{"formula": "AgGaSeS", "sg": "No. 24", "xc": "GW (G0W0@r2SCAN)", "quasi-particle pole strength at the valence band top": 0.76, "QP weight at the CBM": 0.80}
{"formula": "Cu2Al2Te3Se", "sg": "No. 5", "xc": "GW (G0W0@r2SCAN)", "quasi-particle pole strength at the valence band top": 0.74, "QP weight at the CBM": 0.79}